Calculated properties

Task: estimate the r²SCAN result for RhAu$_{5}$ (Amm2).
Answer: E_above_hull 95 meV per atom, cohesive energy (E$_{coh}$) 3.66 eV per atom, DOS(E$_{F}$) 0.46 per eV per atom, γ$_{band}$ 6.48 mJ/(mol K²), ρ$_{calc}$ 17.76 g/cm³ and formation energy E$_{f}$ calculated with spin–orbit coupling (SOC) 0.084 eV per atom

Q: What does r²SCAN give for Mg$_{2}$IrPt$_{9}$ (P4/mmm)?
A: The E_above_hull is 46 meV per atom, the cohesive energy (E$_{coh}$) is 5.53 eV per atom, the DOS(E$_{F}$) is 0.83 per eV per atom, the γ$_{band}$ is 23.4 mJ/(mol K²), the ρ$_{calc}$ is 18.27 g/cm³ and the formation energy E$_{f}$ calculated with spin–orbit coupling (SOC) is -0.373 eV per atom.

Q: What does r²SCAN give for CaNi$_{4}$Ag (F$\bar{4}$3m)?
A: The E_above_hull is 95 meV per atom, the cohesive energy (E$_{coh}$) is 3.94 eV per atom, the DOS(E$_{F}$) is 0.73 per eV per atom, the γ$_{band}$ is 10.26 mJ/(mol K²) and the ρ$_{calc}$ is 7.62 g/cm³.

Q: What does r²SCAN give for Sc$_{3}$PbC (Pm$\bar{3}$m)?
A: The phonon contribution to the entropy (T = 50 K) is 12.0 J/(mol K), the phonon contribution to the entropy (T = 100 K) is 41.5 J/(mol K), the phonon contribution to the entropy (T = 200 K) is 95.5 J/(mol K), the phonon contribution to the entropy (T = 298 K) is 136.5 J/(mol K), the phonon contribution to the entropy (T = 600 K) is 217.0 J/(mol K) and the phonon contribution to the entropy (T = 1000 K) is 279.5 J/(mol K).

Q: What does r²SCAN give for chalcopyrite MgGeP$_{2}$?
A: The phonon contribution to the entropy (T = 50 K) is 7.6 J/(mol K), the phonon contribution to the entropy (T = 100 K) is 27.2 J/(mol K), the phonon contribution to the entropy (T = 200 K) is 68.0 J/(mol K), the phonon contribution to the entropy (T = 298 K) is 100.4 J/(mol K), the phonon contribution to the entropy (T = 600 K) is 164.8 J/(mol K) and the phonon contribution to the entropy (T = 1000 K) is 214.8 J/(mol K).

Task: estimate the r²SCAN, quasi-harmonic to first order, at constant pressure, with the electrons' part, if any result for Mg$_{3}$TiNi$_{8}$Ge$_{4}$ (Pm$\bar{3}$m).
Answer: C$_{p}$(300 K) from r2SCAN 394 J/(mol K)

Q: What does PBEsol give for MoP (P63/mmc)?
A: The absolute entropy at 298.15 K is 45.56 J/(mol K).

Task: estimate the PBEsol+DMFT result for Nb6VAl (Pm-3).
Answer: linear specific heat coefficient γ 22.528 mJ/(mol K²)

Task: estimate the r²SCAN result for FeCo5 (C2/m).
Answer: E_above_hull 71 meV per atom, cohesive energy (E$_{coh}$) 4.72 eV per atom, DOS(E$_{F}$) 0.69 per eV per atom, γ$_{band}$ 9.78 mJ/(mol K²) and ρ$_{calc}$ 8.83 g/cm³

Task: estimate the r²SCAN+rVV10 result for Sr$_{8}$IrAu$_{2}$ (C2/m).
Answer: E_above_hull 68 meV per atom, cohesive energy (E$_{coh}$) 3.11 eV per atom, DOS(E$_{F}$) 0.69 per eV per atom, γ$_{band}$ 17.8 mJ/(mol K²), ρ$_{calc}$ 4.60 g/cm³ and formation energy E$_{f}$ calculated with spin–orbit coupling (SOC) -0.293 eV per atom

Task: estimate the r²SCAN result for beta-LiAl.
Answer: E_above_hull 0.0 meV per atom, cohesive energy (E$_{coh}$) 2.78 eV per atom, DOS(E$_{F}$) 0.16 per eV per atom, γ$_{band}$ 0.76 mJ/(mol K²) and ρ$_{calc}$ 1.77 g/cm³
In experiments on it, the density is 1.725 g/cm³ (δ, cubic).

Task: estimate the r²SCAN+U result for NaLiNi(PO$_{4}$)F (P2$_{1}$/c).
Answer: phonon contribution to the entropy (T = 50 K) 7.2 J/(mol K), phonon contribution to the entropy (T = 100 K) 36.0 J/(mol K), phonon contribution to the entropy (T = 200 K) 103.5 J/(mol K), phonon contribution to the entropy (T = 298 K) 161.1 J/(mol K), phonon contribution to the entropy (T = 600 K) 288.9 J/(mol K) and phonon contribution to the entropy (T = 1000 K) 396.0 J/(mol K)

Task: estimate the r²SCAN+rVV10 result for Hf$_{2}$VTe$_{6}$ (C2/m).
Answer: E_above_hull 58 meV per atom, cohesive energy (E$_{coh}$) 4.48 eV per atom, DOS(E$_{F}$) 0.29 per eV per atom, γ$_{band}$ 6.12 mJ/(mol K²), ρ$_{calc}$ 7.24 g/cm³ and formation energy E$_{f}$ calculated with spin–orbit coupling (SOC) -0.781 eV per atom

Task: estimate the r²SCAN result for V$_{2}$Fe$_{21}$B$_{6}$ (Fm$\bar{3}$m).
Answer: E_above_hull 48 meV per atom, cohesive energy (E$_{coh}$) 5.16 eV per atom, DOS(E$_{F}$) 0.59 per eV per atom, γ$_{band}$ 40.0 mJ/(mol K²) and ρ$_{calc}$ 7.36 g/cm³

Q: What does a learned potential, harmonic, on a structure that the potential relaxed and DFT didn't give for SnSeS (P21/c)?
A: The upper-to-lower edge frequency ratio of the lowest phonon band gap (machine-learning potential, 1 if no gap) is 1.12, the zero-point energy from a machine-learned potential is 32.0 meV per atom and the vibrational entropy at 298 K from a machine-learning potential is 113.4 J/(mol K).

Task: estimate the PBEsol+DMFT at 600 K with a fixed double counting result for Ti2VGa (Cmcm) (double counting: fixed, bands: pbesol, kelvin: 600).
Answer: relative DMFT spectral weight of the magnetic ions at the poorer gap edge (taken as 0 for no gap or a gap set by a wide band) 0.00 % and electronic heat capacity coefficient by DMFT 16.8 mJ/(mol K²)